First-principles data

compound; symmetry; method; result
Sc8BiSbSe6; #65; r2SCAN meta-GGA; "conventional cell volume 705.6 Å³; number of formula units Z 2"
Sr2NI; P-3m1; r2SCAN+rVV10; "unit cell volume 106.2 Å³; number of formula units Z 1"
SnZrSe4; #164; PBE+D3(BJ); "unit-cell volume 300.2 Å³; number of atoms in the cell 12"
V2Mn3Al; #123; DFT (PBEsol); "unit cell volume 70.96 Å³; number of formula units Z 1; volume per atom 11.83 Å³"
GaCr4Se8; #44; DFT (PBE); unit-cell volume (26 atoms) 570.4 Å³
HfCoNi2; #123; r2SCAN meta-GGA; cell volume V (4 atoms) 50.32 Å³
elpasolite Rb2NaGaF6; -; r2SCAN meta-GGA; unit cell volume (40 atoms) 588.4 Å³
NaMg2InTe4; #121; r2SCAN+rVV10; "unit-cell volume 565.8 Å³; number of atoms in the cell 16"